First-principles data

PBEsol run on KMnF6 (R-3m) (remark: another spin order may be lower) finished: magnetic moment per formula unit = 2.0 μB
r2SCAN run on MgCdZn2P4 (P2_1) finished: magnetic moment = 0.00 μB/formula unit
r2SCAN+rVV10 run on alpha-lithium amide finished: total magnetic moment = 0.00 μB/formula unit
r2SCAN run on anti-rutile dititanium nitride finished: magnetic moment = 0.00 μB/formula unit
r2SCAN run on CaTi3N4 (C2/m) finished: magnetic moment = 0.00 μB/formula unit
r2SCAN run on Na2CaAl6 (P-3m1) finished: total spin moment per formula unit = 0.00 μB
r2SCAN run on K2U3O9 (P-3m1) (remark: the magnetic order is undecided) finished: net magnetic moment = 0.00 μB/formula unit
r2SCAN run on FeCo6 (R-3) finished: magnetic moment = 13.6 μB/formula unit